## Ca5Pd4Au (P4/mmm)
r2SCAN meta-GGA results
ΔE_f: -0.70 eV per atom

## Sc5ZnIn4 (P4/mmm)
r2SCAN meta-GGA results
electric field gradient V_zz at Zn: 3.20 ×10²¹ V/m²
quadrupole asymmetry parameter for zinc: 0.00
size of the Zn NMR quadrupolar coupling C_Q: 9.43 MHz
frequency of the uppermost Zn NQR line: 2.83 MHz

## BiMnCl₆ (#5)
r2SCAN+U+rVV10 results
⟨V_Bader⟩(Bi): 20.4 Å^3
⟨V_Bader⟩(Mn): 9.5 Å^3
⟨V_Bader⟩(Cl): 30.7 Å^3

## Li₂HgPuCl₈ (#10)
r2SCAN+U results
magnetic moment per atom: 0.33 μB/atom

## Y₂Ir₄AlSi₃ (#115)
r2SCAN meta-GGA results
R(450 nm): 49 %
R(550 nm): 48 %
R(633 nm): 53 %
R(650 nm): 53 %

## Rb₂PbCd₂Se₄ (#12), +3% uniaxial strain along [010]
r2SCAN+rVV10 results
calculated bandgap: 1.55 eV

## MgSn2O3 (Pnma), holes
HSE06+SOC results
thermopower S with 1e+18 carriers/cm³ at 600 K: 572 μV/K
thermopower S with 1e+19 carriers/cm³ at 600 K: 374 μV/K
thermopower S with 1e+20 carriers/cm³ at 600 K: 182 μV/K
thermopower S with 1e+21 carriers/cm³ at 600 K: 43 μV/K

## KCu2NbS4 (Ama2)
HSE06 hybrid DFT results
optical dielectric constant: 4.65
n: 2.16
Δn: 0.242
sub-bandgap reflectance: 0.134
α_e: 24.7 Å³ per formula unit

## Fm-3m CaO(100) on R-3m Th3N4(01-15)
r2SCAN+rVV10 with HSE06 band edges results
valence band lineup (CaO measured from Th₃N₄): -2.27 eV
conduction band lineup (CaO measured from Th₃N₄): 0.803 eV

## La3Mg (Pm-3m)
r2SCAN meta-GGA results
interband contribution to ε_2 at 3 eV: 7.4
interband contribution to ε_2 at 5 eV: 4.7

## K₂UZrO₆ (#225)
r2SCAN+SOC results
SOC-induced split-off energy of the valence band: 0.018 eV
valence-band spin-splitting energy: 0.00 meV
valence-band spin-splitting constant: 0.00 eV Å
conduction-electron spin splitting: 0.00 meV
conduction band spin splitting parameter α_c: 0.00 eV Å

## TiTaCo₃Cu (#160)
r2SCAN meta-GGA results
a-axis length: 4.762 angstrom
unit cell dimension c: 11.33 angstrom

## SrCaPtAu (#38)
r2SCAN meta-GGA results
C11: 85.5 GPa
C12: 43.5 GPa
C13: 49.7 GPa
C22: 72.5 GPa
C23: 33.5 GPa
C33: 92.9 GPa

## NaAlH₂ (#6)
r2SCAN shifted to the HSE06 gap results
direct absorption onset at α = 10 μm⁻¹: 1.98 eV
ideal solar cell efficiency η (thickness L = 0.5 μm, direct absorption): 15.6 %

## Sc₂VFe₃ (#194)
r2SCAN+SOC results
orbital magnetic moment of scandium with spins along c: -0.003 μ_B
orbital magnetic moment of vanadium with spins along c: -0.016 μ_B
vanadium orbital moment m_orb for S ∥ a: -0.025 μ_B

## Rb₃YF₆ (#225), (110) slab, terminated by 2 F, with Rb₃YF₂ beneath, from the bulk band edges
r2SCAN meta-GGA results
surface EA: 1.14 eV

## stranskiite (CuZn₂(AsO₄)₂), (001) slab, O-terminated, with O and Zn beneath
r2SCAN meta-GGA results
surface energy per unit area: 0.38 J m⁻²

## RhSbS (#198)
vdW-DF2 results
remark: doubtful
electron effective mass: 2.43 m_e

## Y₂Mg₂Ge₃ (#12)
r2SCAN meta-GGA results
real part of the dielectric constant at a wavelength of 633 nm: 5.5
ε″(633 nm): 18

## KZn₂(BO₃)Cl₂ (#155)
r2SCAN meta-GGA results
B_0: 34 GPa

## Fe₃Al₂Si₃ (#2), (010) slab, Si-terminated, with Al beneath
r2SCAN meta-GGA results
work function Φ: 4.79 eV

## C₁₂H₁₄N₂O₂S (#4)
r2SCAN+rVV10 results
average volume per atom: 8.9 Å3/atom

## NbMoSn₂S₈ (#25), point defect Ti_Sn (site 2 of 2), 1 in 4
BEEF-vdW results
energy of substitution: -2.97 eV

## La₂Cu₂Al (#71)
r2SCAN meta-GGA results
shear elastic modulus: 16 GPa
elastic modulus: 44 GPa

## ZnCo2Cl6 (C2/c)
HSE06 hybrid DFT results
calculated smallest direct band-gap energy E_g,dir: 4.57 eV

## KBi₂CuS₄ (#36), point defect N_S, site 4a at 0 0.27 0.64, in the growth that favours it most
r2SCAN with HSE06 band edges results
remark: further charges may be stable
formation energy ΔE_f with the Fermi level at the center of the bandgap: 3.03 eV

## SrMn₃(PO₄)₃ (#74), at 300 K
r2SCAN+U results
lattice contribution to the thermal conductivity: 3.6 W m⁻¹ K⁻¹
isotopically pure lattice thermal conductivity: 3.6 W m⁻¹ K⁻¹
lattice thermal conductivity κ_L for 100 nm grains: 2.6 W m⁻¹ K⁻¹
lattice thermal diffusivity: 1.6 mm²/s
isochoric heat capacity per unit volume: 2.26 MJ/(m³ K)
heat-capacity-weighted anharmonic linewidth-to-frequency ratio in percent: 1.9

## CuMg4O5 (C2/m)
r2SCAN meta-GGA results
C11: 334 GPa
C12: 111 GPa
C13: 58.9 GPa
C22: 319 GPa
C23: 104 GPa
C33: 278 GPa

## YScOSe2 (P4/nmm)
r2SCAN meta-GGA results
remark: may be too low, without LO-TO splitting
frequency of the highest phonon mode: 605 cm^-1

## In₂Ga₃P₃Se₃ (#25)
MACE-MPA-0 (machine-learned potential) results
average volume per atom: 25.0 Å3/atom

## amorphous B₁₀C₉Fe₆₆W₁₅
r2SCAN meta-GGA results
remark: a learned potential made the glass
mass per unit volume: 9.83 g cm⁻³

## Mo₄Mn₂Zn₃C₃ (#15)
r2SCAN meta-GGA results
electric field gradient V_zz at Mn: 0.69 ×10²¹ V/m²
quadrupole asymmetry parameter for manganese: 0.90
size of the Mn NMR quadrupolar coupling C_Q: 5.54 MHz
frequency of the uppermost Mn NQR line: 1.49 MHz